calcium titanate (Cmcm) was studied in rigid-ion Morse (force field), where its unit-cell volume equals 450.5 Å³ and its number of atoms in the cell equals 40. Within DFT (r2SCAN), Nb7Mo (P-6m2) is found to have a unit-cell volume (8 atoms) of 145.6 Å³. MgCoTe3 (P2_1) was studied in r2SCAN+rVV10, where its unit-cell volume equals 1082 Å³ and its number of formula units Z equals 8. La2AlFeO6 (P4/mmm) was studied in PET-OMat-S (machine-learned potential), where its unit-cell volume (10 atoms) equals 112.5 Å³. Within DFT (r2SCAN), HgTlAsSe (R3m) is found to have a unit-cell volume (hexagonal axes, 12 atoms) of 363.4 Å³ and a volume per atom of 30.28 Å³. NbVSe4 (Cmmm) was studied in DFT-PBE (remark: not the ground state), where its unit-cell volume equals 270.7 Å³ and its number of formula units Z equals 2. Within DFT (r2SCAN), CaMg2P2 (P-3m1) is found to have a unit-cell volume of 107.7 Å³, a number of atoms in the cell of 5 and a volume per atom of 21.54 Å³. Fe2Co2Ni (R3m) was studied in MEAM (force field), where its unit-cell volume (hexagonal axes, Z = 3) equals 170.1 Å³. Sc3Ni2Zn (P4/mmm) was studied in hybrid DFT (HSE06), where its unit-cell volume equals 100.4 Å³ and its number of atoms in the cell equals 6. Within DFT-PBEsol, Ca2ZnNAs (P21/m) is found to have a unit-cell volume (Z = 2) of 191.0 Å³. Within DFT-PBEsol, TiCo6Si6 (P6/mmm) is found to have a unit-cell volume (13 atoms) of 148.1 Å³. HfZrSe2Te2 (P-3m1) was studied in HSE06+D3(BJ), where its unit-cell volume equals 154.0 Å³ and its number of formula units Z equals 1.